First-principles data

PBEsol gives Ag2HgSiTe4 in I-42m a cell volume V (16 atoms) of 489.8 Å³ and a volume per atom of 30.61 Å³.
r²SCAN gives Mg4AsSe2Cl in I4/mmm a cell volume V (16 atoms) of 331.4 Å³ and a volume per atom of 20.71 Å³.